DFT results

Sr8O9 (space group I4/mmm) (temperature: 300) was studied in Boltzmann equation in PET-MAD, on a structure that the potential relaxed and DFT didn't, where its mean ratio of phonon linewidth to phonon frequency at 300 K from the Boltzmann equation with MLIP force constants equals 10.76 %.
Within r2SCAN+rVV10 with HSE06 band edges, interstitial Te in Cu3TaTe4 (space group P-43m) (in the growth that favours it most) (remark: further charges may be stable) is found to have a midgap formation energy of 2.60 eV.
A V_Ge center in GeHg2O4 (space group Fddd) was studied in r2SCAN+rVV10 with HSE06 band edges (remark: further charges may be stable), where its relaxation energy E_rel (hole capture, initial charge 0) equals 0.51 eV, its mean energy of the phonons coupled to hole capture by a centre of charge 0 equals 43 meV and its emission FWHM at 300 K for hole capture in charge state 0 equals 0.42 eV.
Within r2SCAN meta-GGA, NdZn3 (space group Pnma) is found to have a free-carrier plasma energy without interband screening of 3.28 eV, a smallest principal value of unscreened ħω_p of 3.20 eV, an energy of the lowest plasmon mode of 12.77 eV, a −ε′/ε″ (633 nm) of 0.02, an opaque-surface solar absorptance α_sol of 41 % and a visible light transmittance of a 10 nm film of 22 %.
RhBr3 (space group P63/mcm) was studied in r2SCAN+U+rVV10, where its cell volume per atom equals 27 A^3/atom.
A Ho_Mg center in cubic Mg2Sn was studied in r2SCAN with HSE06 band edges (remark: 4f levels left out), where its (+1/0) defect level above the top of the valence band equals 0.14 eV and its donor ionization energy (+1/0) equals 0.06 eV.
Within r2SCAN meta-GGA, Ag4Ge2Sr3 (space group C2/m) is found to have a reflectance at a wavelength of 450 nm of 52 %, a reflectance at a wavelength of 550 nm of 62 %, a reflectance at a wavelength of 633 nm of 64 % and a reflectance at a wavelength of 650 nm of 63 %.
CuGeNb (space group P4/nmm) was studied in r2SCAN+DMFT at 600 K with a fixed double counting, where its relative DMFT spectral weight of the magnetic ions at the poorer gap edge (taken as 0 for no gap or a gap set by a wide band) equals 0.00 %.
CoIrW2 (space group I4/mmm) was studied in HSE12s (remark: without LO-TO splitting), where its highest-frequency Γ mode without LO–TO splitting equals 258 cm^-1.
P4Si3 (space group I-42m) (carriers: electrons) was studied in full matrix elements in PBEsol, on HSE06's bands, where its μ_n computed using full matrix elements equals 240 cm²/Vs.
Within r2SCAN meta-GGA, the (100) facet of GeHgSe (space group P21/m) (film thickness 15.7 Å) (remark: doubtful: this method may have relaxed the cell to another structure than the given one) is found to have a surface EA of 4.2 eV.
Within r2SCAN + spin-orbit coupling, electrons in MoS2Se6W3 (space group P3m1) (remark: The undoped crystal's own electrons and holes change the coefficient by 10 μV/K or more up to 10¹⁸ per cm³ at 600 K and up to 10¹⁹ at 900 K, and the second set's often at heavier doping and lower temperature too. Those values hang on the gap, and on giving electrons and holes the same relaxation time. r2SCAN usually makes a gap too narrow. HSE06 gives these bands a gap of 0.78 eV) is found to have a thermopower S with 1e+18 carriers/cm³ at 900 K of -152 μV K⁻¹, a thermopower S with 1e+19 carriers/cm³ at 900 K of -302 μV K⁻¹, a thermopower S with 1e+20 carriers/cm³ at 900 K of -157 μV K⁻¹ and a thermopower S with 1e+21 carriers/cm³ at 900 K of -77 μV K⁻¹.
Within r2SCAN+rVV10, BrHILa (space group R3m) is found to have an energy above the ground-state hull of 3 meV/atom, an energy of cohesion of 4.05 eV atom⁻¹, a volumetric mass density of 5.20 g/cc and a formation energy with SOC of -1.666 eV atom⁻¹.
Within r2SCAN+rVV10, BePuRbSe3 (space group P21/m) is found to have a formation energy from the elements of -1.5 eV atom⁻¹.
Within mBEEF, the (10-10) facet of FrI2K (space group R-3m) (film thickness 12.0 Å) is found to have a calculated bandgap energy of 2.9 eV.
B2MgO6Si (space group R-3) was studied in PET-MAD-S 1.6 (machine-learned potential), where its lowest optical-branch frequency at the BZ center (negative for an imaginary mode) equals 285.4 cm^-1, its κ_l,avg (300 K) equals 22.39 W/m-K, its phonon thermal conductivity perpendicular to the c-axis at 300 K equals 26.25 W/m-K, its lattice thermal conductivity in the c direction at 300 K equals 14.65 W/m-K and its directionally averaged lattice thermal conductivity at 300 K without isotope scattering equals 23.00 W/m-K.
Within r2SCAN with HSE06 band edges, a K_Ba center in BBaO5P (space group P3221) (optimal growth conditions for forming the defect) (remark: further charges may be stable) is found to have a formation energy in the 0 charge state with the Fermi level at the valence band maximum of 1.19 eV and a formation energy in the -1 charge state with the Fermi level at the valence band maximum of 2.61 eV.
Y2ScInS6 (space group R3) (at 600 K) was studied in r2SCAN meta-GGA, where its lattice thermal conductivity along the a axis within a single 100 nm grain equals 1.1 W/m-K, its b-axis κ_ph within one 100 nm crystallite equals 1.1 W/m-K and its phonon thermal conductivity in the c direction inside one 100 nm grain equals 1.1 W/m-K.
Within r2SCAN meta-GGA, the (110) surface of Pd3Te2 (space group Cmcm) (3.7 Å film) is found to have a specific surface energy of 0.7 J m⁻².
Within HSE06 hybrid DFT, NaO8S2Sc (space group C2/m) is found to have a calculated minimum direct energy gap of 6.114 eV and a median ħω of optical transitions of 13.86 eV.
Cd3Pd in contact with HfO2 was studied in r2SCAN with HSE06 band edges (remark: a learned potential made the glass; doubtful), where its hole injection barrier equals 4.01 eV.
Within r2SCAN meta-GGA, Mg3IrPt2 (space group Cmmm) is found to have an electronic DOS at the Fermi energy of 0.20 per eV per atom.
C4H3Cl4O4Rb (space group P-1) was studied in r2SCAN+rVV10 (remark: without LO-TO splitting), where its highest-frequency Γ mode without LO–TO splitting equals 3134 cm^-1.
LaYNi4In2 (space group Pmm2) was studied in r2SCAN meta-GGA, where its La 5d projected DOS at the Fermi level (states/eV per La atom) equals 0.46, its La 4f projected DOS at the Fermi level (states/eV per La atom) equals 0.058, its Y 4d projected DOS at the Fermi level (states/eV per Y atom) equals 0.38, its Ni 3d projected DOS at the Fermi level (states/eV per Ni atom) equals 0.43, its In 5s projected DOS at the Fermi level (states/eV per In atom) equals 0.038 and its In 5p projected DOS at the Fermi level (states/eV per In atom) equals 0.32.
Rh6ScZr5 (space group Cmmm) was studied in r2SCAN meta-GGA, where its cell volume per atom equals 18 A^3/atom.
A La_Ba center in Ag2BaSe4Sn (space group I222) was studied in r2SCAN+rVV10 with HSE06 band edges (remark: further charges may be stable), where its (+1/-1) defect level above the top of the valence band equals 0.58 eV and its (+1/-1) defect level below the bottom of the conduction band equals 0.28 eV.
K3H2Cl (space group P-3m1) was studied in r2SCAN+rVV10, where its valence-band separation E_v1 − E_v2 equals 0.00 eV.
Co2La4Ni (space group I-42d) was studied in r2SCAN meta-GGA, where its reflectance at a wavelength of 450 nm equals 61 %, its reflectance at a wavelength of 550 nm equals 61 %, its reflectance at a wavelength of 633 nm equals 65 % and its reflectance at a wavelength of 650 nm equals 66 %.
Ag2Ga2Sr (space group I4/mmm) was studied in HSE06 hybrid DFT (remark: without LO-TO splitting), where its highest-frequency Γ mode without LO–TO splitting equals 192 cm^-1.
A Sc_Ir center in CsCl-type AlIr (1 of 16 replaced) was studied in r2SCAN+D3(BJ), where its substitution energy E_sub equals 2.0 eV.
Within vdW-DF3-opt1, Au2B2CLa (space group I4/mmm) (remark: without LO-TO splitting) is found to have a highest-frequency Γ mode without LO–TO splitting of 1401 cm^-1.
PtTe (space group R-3m) was studied in r2SCAN, from the Fermi surface, where its mean free-carrier plasma frequency ω_pl equals 6.24 eV.